Calculated properties

Formula; Space group; Theory; Result
MgCdSeTe; Pmn2_1; PBEsol; "cell volume 240.8 Å³; number of atoms in the cell 8"
ReMnSbO7; P-3; r2SCAN+U+rVV10; "cell volume 280.2 Å³; number of formula units Z 2"
ScAgTe2; P-3m1; SCAN+rVV10; "cell volume 103.4 Å³; number of formula units Z 1; volume per atom 25.84 Å³"
CsCl-type AgSc; -; r²SCAN; "cell volume 39.94 Å³; number of formula units Z 1"
SrZn2O3; Cmmm; CHGNet 0.3.0 (machine-learned potential); "cell volume (12 atoms) 172.9 Å³; volume per atom 14.41 Å³"
GaZr6C4; Cmcm; r²SCAN; cell volume (Z = 4) 670.6 Å³
Pb9Te2Se; C2/m; r²SCAN; cell volume (Z = 2) 783.7 Å³
AlSc2N3; I4/mmm; PET-OMat-S+D3(BJ) (machine-learned potential); "cell volume 124.7 Å³; number of formula units Z 2"
AlNi12Pt3; P4/mmm; PBE; cell volume (16 atoms) 190.4 Å³
Ba2BiFeS5; Pnma; B3LYP; "cell volume (Z = 4) 1049 Å³; volume per atom 29.13 Å³"
zinc-blende BeSe; -; r²SCAN; cell volume (8 atoms) 137.5 Å³
Si5C; P2/m; PET-OMAD-S (machine-learned potential); "cell volume 195.6 Å³; number of formula units Z 2"
ordered Zr0.2Ti0.8C; I4/m; r²SCAN; "cell volume 215.4 Å³; number of atoms in the cell 20; volume per atom 10.77 Å³"
Nb5TaC6; R32; PET-OMat-S (machine-learned potential); "cell volume (hexagonal axes) 482.0 Å³; number of atoms in the cell 36; volume per atom 13.39 Å³"
Ir2W3Ti3; Pmm2; MACE-MPA-0 (machine-learned potential); "cell volume (8 atoms) 122.8 Å³; volume per atom 15.35 Å³"
Bi3Ca3As2PS3; Cm; PBEsol; "cell volume (Z = 2) 592.3 Å³; volume per atom 24.68 Å³"
LiF; -; r²SCAN; cell volume (8 atoms) 63.52 Å³
C8H18Cl2N6O4Pt; P-1; r2SCAN+rVV10; "cell volume 357.2 Å³; number of formula units Z 1; volume per atom 9.160 Å³"
NiCoSi2; Pmc2_1; r²SCAN; cell volume (8 atoms) 93.27 Å³
Ge3SSeTe; P3m1; r²SCAN; "cell volume 144.6 Å³; number of formula units Z 1"
AlZn5Sc6; Cmmm; N12; "cell volume 442.0 Å³; number of atoms in the cell 24"
Cu8Sn3; C2/m; PET-OMat-S (machine-learned potential); "cell volume 327.1 Å³; number of atoms in the cell 22"
VSnF4; P6_3/mmc; r2SCAN+U+rVV10; cell volume (Z = 2) 159.5 Å³
IrMn2; Cmcm; r²SCAN; "cell volume (Z = 4) 165.8 Å³; volume per atom 13.82 Å³"